{"formula": "intermetallic La2MgNi2Al3", "sg": "Cm, no. 8", "xc": "r2SCAN", "interband ε2 (0.5 eV)": 62, "interband ε2 (0.75 eV)": 37, "interband ε2 (1 eV)": 36, "interband ε2 (1.25 eV)": 27, "interband ε2 (1.5 eV)": 25, "interband ε2 (2 eV)": 20}
{"formula": "intermetallic Mn6CoAl", "sg": "P4/mmm, no. 123", "xc": "mBEEF", "remark": "doubtful", "magnetic moment [μB per atom]": 1.13}
{"formula": "luzonite-type In0.25Ga0.75P", "case": "point defect V_Ga×, gallium-rich environment", "xc": "r2SCAN", "unrelaxed formation energy [eV]": 4.89}
{"formula": "ScSn", "sg": "Cmcm", "xc": "r2SCAN", "spin polarisation of the current, negative for the minority spin [%]": 0.00, "lowest plasma frequency of any direction [eV]": 2.52, "highest plasma frequency of any direction [eV]": 5.09, "resistivity times mean free path [10⁻¹⁶ Ω m²]": 17.8, "resistivity times mean free path, along the best axis [10⁻¹⁶ Ω m²]": 9.3, "resistivity times mean free path, along the worst axis [10⁻¹⁶ Ω m²]": 35.2}
{"formula": "Pu2H3Cl", "sg": "P-3m1, no. 164", "xc": "r2SCAN", "electrons per atom (filled shells, Cl 3p)": 5.2, "band centre from the Fermi level (filled shells, Cl 3p) [eV]": -7.01}
{"formula": "sodium chromium chloride (NaCr2Cl6)", "sg": "C2/m, no. 12", "xc": "r2SCAN+U shifted to the HSE06 gap", "theoretical onset above band gap [eV]": 0.14, "onset of direct absorption at 10 per μm [eV]": 0.57, "direct absorption at 589 nm [per μm]": 0.00, "efficiency of an ideal solar cell 0.5 μm thick by direct absorption [%]": 3.7}
{"formula": "ordered CdTe0.75Se0.25", "sg": "R3m, no. 160", "case": "point defect N_Se", "xc": "HSE06", "remark": "further charges may be stable", "transition level above valence band (0/-1) [eV]": 0.07, "transition level below conduction band (0/-1) [eV]": 1.12}
{"formula": "titanium platinum aluminum carbide (Ti3PtAl2C)", "sg": "Fd-3m, no. 227", "xc": "r2SCAN", "unscreened plasma energy of free electrons [eV]": 1.84, "lowest plasmon [eV]": 18.49, "plasmonic quality −ε1/ε2 at 633 nm": 0.02, "sunlight absorbed by an opaque piece [%]": 47, "daylight through a 10 nm film [%]": 29, "mean interband ε2 from 800 to 2500 nm": 38}
{"formula": "intermetallic Zn5Pb", "sg": "R32, no. 155", "xc": "PBEsol", "lowest optical phonon at the zone centre (negative if imaginary) [cm⁻¹]": 22.67}
{"formula": "a-Si40N40O20", "case": "point defect Br_N, avg. over sites", "xc": "HSE06", "remark": "this method failed its lab check in oxides; a learned potential made the glass; the carrier often lies away from the defect", "transition level above valence band (+2/+1) [eV]": 1.60, "transition level below conduction band (+2/+1) [eV]": 3.08, "transition level above valence band (+1/0) [eV]": 0.79, "transition level below conduction band (+1/0) [eV]": 3.89, "transition level above valence band (0/-1) [eV]": 3.68, "transition level below conduction band (0/-1) [eV]": 1.01}
{"formula": "C2H8CdN4O8Re2S2", "sg": "P21/c", "xc": "r2SCAN+rVV10", "nearest neighbours (N–H) [Å]": 1.01, "nearest neighbours (C–N) [Å]": 1.32, "nearest neighbours (Re–O) [Å]": 1.72, "nearest neighbours (C–S) [Å]": 1.73, "nearest neighbours (Cd–O) [Å]": 2.39}
{"formula": "lutetium hafnium oxide (Lu4Hf3O12)", "sg": "P-1, no. 2", "case": "negative charge carriers (e⁻)", "xc": "r2SCAN + spin-orbit coupling", "highest power factor over relaxation time (300 K) [×10¹⁰ W/(m K² s)]": 9.9, "highest power factor over relaxation time (600 K) [×10¹⁰ W/(m K² s)]": 18, "highest power factor over relaxation time (900 K) [×10¹⁰ W/(m K² s)]": 21}
{"formula": "magnesium rhodium germanide (Mg2RhGe2)", "sg": "C2/m, no. 12", "xc": "r2SCAN", "absorption of a small sphere in water (400 to 700 nm) [μm²/μm³]": 16, "absorption of a small sphere in water (700 to 1350 nm) [μm²/μm³]": 6.3}
{"formula": "strontium antimonide (Sr2Sb)", "sg": "I4/mmm, no. 139", "case": "point defect V_Sb×, antimony-rich environment", "xc": "r2SCAN+rVV10", "formation energy [eV]": 4.28}
{"formula": "NiCo(PO4)2", "sg": "P21/m", "xc": "r2SCAN+U", "largest spin moment within a sphere [μB]": 3.02}
{"formula": "potassium tantalum sulfide (KTaS4)", "sg": "P1, no. 1", "xc": "HSE06", "theoretical band gap [eV]": 2.26}
{"formula": "pyrite-type ruthenium disulfide", "case": "point defect V_S", "xc": "DD-RSH-CAM", "transition level above valence band (+2/+1) [eV]": 0.41, "transition level below conduction band (+2/+1) [eV]": 1.23, "transition level above valence band (+1/0) [eV]": 0.62, "transition level below conduction band (+1/0) [eV]": 1.03}
{"formula": "NiAlPSe", "sg": "R3m, no. 160", "xc": "PBEsol", "elastic constant C13 [GPa]": 72.97, "elastic constant C33 [GPa]": 93.58, "elastic constant C44 [GPa]": 9.35, "Poisson's ratio (Hill average)": 0.410, "longitudinal speed of sound in a polycrystal [km/s]": 5.112, "transverse speed of sound in a polycrystal [km/s]": 1.998}
{"formula": "cesium molybdenum iodide (Cs2MoI6)", "sg": "P-3m1, no. 164", "xc": "PET-OMat-S (machine-learned potential)", "elastic constant C44 [GPa]": 1.11, "highest zone-centre vibration of the computed cell [cm⁻¹]": 174.9, "Poisson's ratio (Hill average)": 0.311}
{"formula": "crystalline HfAlN2 deposited on HfO2, with 2 interfacial O atoms per nm²", "xc": "r2SCAN with HSE06 band edges", "remark": "a learned potential made the glass; doubtful", "hole barrier [eV]": 4.687}
{"formula": "rubidium erbium magnesium chloride (RbErMgCl6)", "sg": "P-31c, no. 163", "xc": "r2SCAN+rVV10", "volume [Å³ per atom]": 30.1}
{"formula": "CaIr3", "sg": "Pc", "xc": "r2SCAN", "density [g/cm³]": 14.61, "energy above competing phases [meV/atom]": 59, "cohesive energy [eV/atom]": 6.21, "states at Fermi level [per eV per atom]": 0.87}
{"formula": "ordered Sr2Sn0.5Ge0.5O4", "sg": "Cmmm, no. 65", "xc": "PBEsol", "volume [Å³ per atom]": 13.8}
{"formula": "BN", "sg": "P63/mmc", "case": "Au migration by the interstitial mechanism, hexagonal, charge -1", "xc": "HSE06", "migration barrier (within the (0 0 1) plane) [eV]": 0.31}
{"formula": "vacancy-ordered double perovskite cesium hexachlorostannate", "case": "(331) face, terminated by 2 Cl over CsCl, from the bulk band edges", "xc": "HSE06", "surface electron affinity [eV]": 4.22}
{"formula": "Er2MgSe4 spinel", "case": "point defect F_Se", "xc": "r2SCAN+rVV10 with HSE06 band edges", "remark": "4f levels left out", "transition level above valence band (+1/0) [eV]": 2.15, "transition level below conduction band (+1/0) [eV]": 0.03}
{"formula": "Heusler Ni2ZrAl", "xc": "r2SCAN", "reflectance (450 nm) [%]": 45, "reflectance (550 nm) [%]": 46, "reflectance (633 nm) [%]": 41, "reflectance (650 nm) [%]": 38}
{"formula": "Mn13Ge2I24", "sg": "P-31c, no. 163", "xc": "r2SCAN+U+rVV10", "shear modulus [GPa]": 9, "Young's modulus [GPa]": 23}
{"formula": "Ca2N–1L MoSSe (S side down) interface", "xc": "r2SCAN+rVV10", "unrelaxed work of separation [J/m²]": 1.87, "spacing [Å]": 2.51, "work function of the contact [eV]": 3.57, "change of vacuum level on adding the sheet [eV]": 0.635}
{"formula": "C13H17NO3", "sg": "Cc, no. 9", "xc": "r2SCAN+rVV10", "field gradient Vzz (N) [×10²¹ V/m²]": -6.88, "field gradient's asymmetry (N)": 0.50, "quadrupole coupling size (N) [MHz]": 3.40, "highest NQR line (N) [MHz]": 2.98}
{"formula": "rock-salt BaSe", "sg": "Fm-3m", "xc": "r2SCAN + spin-orbit coupling", "valence split off energy [eV]": 0.41, "valence spin splitting [meV]": 0.00, "valence spin splitting coefficient α [eV Å]": 0.00, "conduction spin splitting [meV]": 0.00, "conduction spin splitting coefficient α [eV Å]": 0.00}
{"formula": "olivine-type Ca2SiSe4", "case": "point defect Al_Si", "xc": "r2SCAN+rVV10 with HSE06 band edges", "remark": "further charges may be stable", "emission width at 300 K (electron capture at charge 0) [eV]": 0.41}